Q: What does HSE give for Fd-3m C(110) on F-43m BN(110) (remark: this method missed its lab check)?
A: The band offset CBM(C) − CBM(BN) is 1.12 eV.

Task: estimate the r2SCAN+rVV10 with HSE06 band edges result for cubic GeTe(100) grown on cubic PtAs$_2$(100).
Answer: band offset CBM(GeTe) − CBM(PtAs$_2$) 0.417 eV

Q: What does HSE give for cubic InAs(110) grown on cubic ZnTe(110) (remark: this method missed its lab check)?
A: The band offset CBM(InAs) − CBM(ZnTe) is -1.64 eV.